First-principles data

At the PBE level, ScAl2N3 (No. 156) (+1% uniaxial strain parallel to [0001]) (remark: doubtful) shows a hole conductivity effective mass (directional harmonic mean) of 1.780 m_0.

At the PBE0 level, InGaPAs (No. 160) shows a calculated minimum direct band gap of 1.308 eV.

At the HSE06 level, GeBrCl (No. 62) shows a calculated bandgap energy of 3.22 eV.

According to PBEsol with the coupling to phonons, TaNbC2 (R-3m) has a Sommerfeld constant γ of 5.39 mJ/(mol K²).

At the PBEsol, harmonic level, RbLiLu2O4 (R-3m) (element: Li) shows a lowest zone-centre optic phonon wavenumber calculated with PBEsol (negative when imaginary) of 43 cm-1, an ω_max(Γ) (PBEsol, no NAC) of 532 cm-1, a minimum phonon wavenumber over wave vectors that double the unit cell (DFT-PBEsol, negative when imaginary) of 27 cm-1, a largest imaginary phonon frequency from PBEsol (shown as negative, 0 if none) of -23 cm-1 and a highest phonon frequency calculated with PBEsol of 553 cm-1.

At the PBE level, phenacite-type germanium nitride (ε_biax = -0.5% in the (0001) plane) shows a calculated bandgap energy of 1.85 eV.

At the HSE06 level, La2Co2O5 (No. 46) shows a maximum atomic magnetic moment μ_max of 2.52 μ_B, a saturation magnetisation μ_0M_s of 0.00 T and an energy of the lowest non-ferromagnetic order relative to the ferromagnetic state of -49 meV per magnetic atom.

According to HSE06, CaLu2O4 (No. 160) has a calculated minimum direct energy gap of 5.36 eV.